Calculated properties

| crystal | space group | theory | result |
|---|---|---|---|
| VW | Fd-3m | DFT (r2SCAN) | volume of the unit cell (Z = 8) 233.1 Å³ |
| cubic W4Fe2C | Fd-3m | DFT (r2SCAN) | unit cell volume 1458 Å³; number of atoms in the cell 112; volume per atom 13.02 Å³ |
| tetragonal CaRu2Ge2 | I4/mmm | DFT (r2SCAN) | cell volume (10 atoms) 180.5 Å³ |
| tetragonal Hf3Mo2Au | P4/mmm | DFT (r2SCAN) | unit cell volume 111.2 Å³; number of formula units Z 1 |
| trigonal MnBeSeTe | P3m1 | DFT-PBEsol | cell volume V 272.9 Å³; number of atoms in the cell 12 |
| trigonal PbCd2STe2 | P3m1 | DFT (r2SCAN) | unit-cell volume (6 atoms) 213.1 Å³ |
| orthorhombic TiNb3 | Immm | DFT (LDA) | conventional cell volume (Z = 2) 133.6 Å³ |
| orthorhombic NbW2B | Cmcm | DFT-PBEsol | unit cell volume (16 atoms) 215.0 Å³ |